Q: What does r2SCAN with spin-orbit coupling in second variation give for ThHf₂Fe₉ (R3̄m, no. 166)?
A: The r2SCAN m_orb at the site with the largest local moment is -0.036 Bohr magnetons.